Computed values

1. YLiI₄ [P2/m]: r2SCAN+rVV10 V/N 36.9 Å³/atom
2. rhombohedral CuLaO₃, (101̄1) facet, outermost layer a half-occupied layer of LaO, subsurface O: DFT (r2SCAN) energy of occupied surface states above the valence band maximum 0.15 eV, scalar surface stress ½ Tr f (positive if tensile) 0.8 N/m
3. La₆GeAs₃Cl₂ [C2/m]: r2SCAN+rVV10 enthalpy of formation -1.84 eV atom⁻¹
4. ordered Ga₀.₂₅Al₀.₇₅N [Pmn2₁], nitrogen-on-gallium antisite, Δμ at the growth limit of lowest defect ΔH_f: r2SCAN with HSE06 band edges defect formation enthalpy with the Fermi energy at midgap 9.43 eV
5. BaF₂ [P6₃/mmc]: r2SCAN with spin–orbit coupling VB spin splitting 0.00 meV, spin-splitting parameter α of the valence band 0.00 eV Å, spin splitting of the conduction band 0.00 meV, spin-splitting strength α in the conduction band 0.00 eV Å
6. Hf₃As₂ [Pnma]: DFT (r2SCAN) (remark: metallic, and in good metals electrons carry most of the heat) Pugh's ductility index (B/G) 1.96, compressional wave velocity 4.52 km/s, transverse speed of sound 2.49 km/s, mean acoustic wave velocity 2.78 km/s, θ_Debye 308 K, lower limit of lattice thermal conductivity 0.73 W/(m K)
7. WSi5C6 [P3m1]: DFT (r2SCAN) (remark: without LO-TO splitting) highest phonon wavenumber at q = 0 (without LO–TO splitting) 906 1/cm
8. C₇H₁₂Li₂O₁₁S [P1̄]: r2SCAN+rVV10 per-atom electron population of the occupied H(1s) states 0.4, band center ε_1s − E_VBM of occupied H states -7.56 eV, per-atom electron population of the occupied C(2p) states 2.5, band center ε_2p − E_VBM of occupied C states -5.40 eV, per-atom electron population of the occupied O(2p) states 4.9, band center ε_2p − E_VBM of occupied O states -4.60 eV
9. Ga₂Ni₃Sc [P6/mmm]: DFT (r2SCAN) reflectance at 450 nm 40 %, reflectance at 550 nm 50 %, reflectance at 633 nm 52 %, reflectance at 650 nm 55 %
10. InO₃H₃ [R3̄]: revPBE+D3 enthalpy of formation -1.23 eV atom⁻¹; vs observed: InO3H3 (Im-3): formation enthalpy -895 kJ/mol (298 K)
11. Cu₃NiCo₂As₃ [P4/nmm]: r2SCAN+rVV10 (remark: the magnetic order is undecided) maximum local magnetic moment 0.19 Bohr magnetons, net magnetization 0.02 T, absolute spin polarisation at the Fermi level 15 %, energy advantage of parallel spin alignment over the best alternative arrangement 0.0 meV per magnetic atom
12. GaAg₂BO₄ [I4̄], silver-site holmium, 2a site (0, 0, 0), in equilibrium with the host's decomposition products: r2SCAN with HSE06 band edges (remark: further charges may be stable) defect formation enthalpy with the Fermi energy at midgap 1.71 eV
13. Sn₄MgSeTe₄ [I4mm]: DFT-PBEsol (remark: without LO-TO splitting) highest phonon wavenumber at q = 0 (without LO–TO splitting) 196 1/cm
14. PuMgK₂S₄ [P2/m]: DFT (r2SCAN) energy above the convex hull 27 meV per atom, crystal binding energy relative to isolated atoms 4.01 eV atom⁻¹, D_calc 3.98 g/cm^3, formation enthalpy with spin-orbit coupling -1.706 eV atom⁻¹
15. Fm-3m ErAs(100) on Fm-3m Pt(100), fit 4: r2SCAN+rVV10 work of interfacial separation 3.13 J/m², closest atomic contact across the interface 2.41 Å, V_CPD -1.74 eV
16. MoRb₂O₂F₄ [Ama2]: DFT (r2SCAN) per-atom electron population of the occupied Rb(4p) states 6.0, band center ε_4p − E_VBM of occupied Rb states -7.61 eV, per-atom electron population of the occupied Mo(4d) states 3.2, band center ε_4d − E_VBM of occupied Mo states -3.77 eV, per-atom electron population of the occupied O(2p) states 4.6, band center ε_2p − E_VBM of occupied O states -1.54 eV
17. Sn₅Au₆ [C2/c]: DFT (r2SCAN) V/N 22.7 Å³/atom
18. Ra6S5 [C2/m]: r2SCAN+rVV10 mean Bader effective charge Q_B of Ra 1.36 e, mean Bader effective charge Q_B of S -1.52 e
19. PbAgLa [P6₃mc]: DFT (r2SCAN) Fermi-level density of states g(E_F) in the presence of SOC 0.10 per eV per atom
20. Ru₃CoSb₉Te₃ [R3̄]: DFT (r2SCAN) V/N 24.9 Å³/atom
21. SnCa₃S₄ [P4/mmm], (111) facet, outermost layer a half-occupied layer of SnS, subsurface CaS: DFT (r2SCAN) out-of-plane displacement of outer tin atoms (positive away from the slab centre) 0.09 Å, out-of-plane displacement of outer sulfur atoms (positive away from the slab centre) 0.06 Å
22. ErRbS₂ [R3̄m], -2% [11̄00] uniaxial strain: hybrid DFT (HSE06) magnetic moment per atom 0.75 μ_B/atom
23. Ir₆MnV [P4/mmm]: r2SCAN with spin–orbit coupling orbital magnetic moment of vanadium with spins along c 0.013 Bohr magnetons, orbital magnetic moment of manganese with spins along c 0.101 Bohr magnetons, orbital moment of V for a-axis magnetisation -0.006 Bohr magnetons, orbital moment of Mn for a-axis magnetisation 0.064 Bohr magnetons
24. Au₈Pd₂Y [C2/m]: DFT (r2SCAN) average QTAIM atomic volume of Y 13.1 Å^3, average QTAIM atomic volume of Pd 15.7 Å^3, average QTAIM atomic volume of Au 18.9 Å^3